cesium strontium chloride (P4/mbm, tetragonal) was studied in r2SCAN+rVV10, where its formation energy per atom equals -2.7 eV atom⁻¹. TlYbS₂ (R3̄m, rhombohedral) (at T = 300 K) was studied in r²SCAN, where its lattice thermal conductivity along the a axis within a single 100 nm grain equals 1.9 W/m-K, its lattice thermal conductivity κ_L of an individual 100 nm crystallite along the b axis equals 1.9 W/m-K and its κ_L ∥ c (within one 100 nm grain) equals 0.73 W/m-K. Within HSE06 + SOC, CaPtGe₂ (Immm, orthorhombic) is found to have a S_a (undoped, 300 K) of 0 uV/K, a S_a (undoped, 600 K) of 0 uV/K, a S_a (undoped, 900 K) of 0 uV/K, a thermoelectric power of the undoped crystal parallel to the b axis at 300 K of -7 uV/K, a thermoelectric power of the undoped crystal parallel to the b axis at 600 K of -13 uV/K and a thermoelectric power of the undoped crystal parallel to the b axis at 900 K of -15 uV/K. CoPtF₆ (P3̄1c, trigonal) was studied in r2SCAN+U, where its computed smallest direct gap equals 2.35 eV and its computed E_g (with SOC) equals 2.20 eV. Re2RuZn2P3 (P21/m) was studied in r2SCAN+rVV10, where its formation energy per atom equals 0.0 eV atom⁻¹. AgAuZn (P6̄m2, hexagonal) was studied in r²SCAN, where its optical dielectric constant (real part, 633 nm) equals -21 and its imaginary dielectric function ε_2(633 nm) equals 15. Within r²SCAN, CaMnIn4S8 (R3m) is found to have a Pugh's ductility index (B/G) of 4.23, a longitudinal sound velocity v_L of 4.64 km/s, a shear wave velocity of 1.97 km/s, a Debye sound velocity v_D of 2.22 km/s, a Debye characteristic temperature of 231 K and a minimum lattice thermal conductivity of 0.58 W/m-K. Within r2SCAN+rVV10 shifted to the HSE06 gap, Y₂OI₃ (C2/m, monoclinic) is found to have a refractive index at 589 nm for light polarized at 11° to a of 1.41, a refractive index at 32° from [001] at a wavelength of 589 nm of 2.49 and a refractive index n_b at 589 nm of 2.52. Within r2SCAN+rVV10, Y₅Sb₃ (P6₃/mcm, hexagonal) is found to have a worst-axis resistivity scaling figure of merit ρ_0 × λ of 38.9 ×10⁻¹⁶ Ω m² and a spin polarization of the current of 26 %. Within r²SCAN, Fr₃NdSb₂O₆ (P3̄m1, trigonal) is found to have a CBM effective mass of 1.70 mₑ. Within r²SCAN, HfPt₂Al₃ (Pmc2₁, orthorhombic) is found to have an optical dielectric constant (real part, 633 nm) of -1.5 and an imaginary dielectric function ε_2(633 nm) of 23. Cs₂Cu₃ScF₁₂ (C2/m, monoclinic) was studied in HSE06, where its computed single-spin-channel band gap equals 4.83 eV. cubic ScAs(100) on top of zircon-type HfSiO₄(101) was studied in r2SCAN+rVV10 with HSE06 band edges (remark: this method failed a lab check: a barrier's change between two metals on one substrate), where its E_c − E_F at the interface equals 3.38 eV and its E_F − E_v at the interface equals 3.91 eV. Within r²SCAN, the (0001) surface of CsK2Sc(PO4)2 (P-3m1) (ending in half a plane of Cs over O, from the bulk band edges) is found to have a surface ionization potential (IP) of 5.4 eV. NbV5Mo2 (I4/mmm) was studied in r²SCAN, where its free-carrier plasma frequency equals 6.91 eV, its Fermi velocity v_F (rms) equals 5.22 ×10⁵ m/s, its figure of merit ρ_0λ equals 5.89 ×10⁻¹⁶ Ω m², its ħω_p,min equals 6.90 eV, its Drude plasma energy (maximum over directions) equals 6.91 eV and its ρ × λ (best axis) equals 5.89 ×10⁻¹⁶ Ω m². Within r2SCAN + SOC, holes in MgSb2Te4 (R-3m) (remark: The undoped crystal's own electrons and holes change the coefficient by 10 μV/K or more up to 10¹⁸ per cm³ at 600 K and up to 10¹⁹ at 900 K, and the second set's often at heavier doping and lower temperature too. Those values, of which some even have their sign reversed, hang on the gap, and on giving electrons and holes the same relaxation time. r2SCAN usually makes a gap too narrow. HSE06 gives these bands a gap of 0.48 eV) is found to have a Seebeck coefficient S at T = 600 K and doping concentration 1e+18 cm⁻³ of 205 uV/K, a Seebeck coefficient S at T = 600 K and doping concentration 1e+19 cm⁻³ of 276 uV/K, a Seebeck coefficient S at T = 600 K and doping concentration 1e+20 cm⁻³ of 133 uV/K and a Seebeck coefficient S at T = 600 K and doping concentration 1e+21 cm⁻³ of 118 uV/K.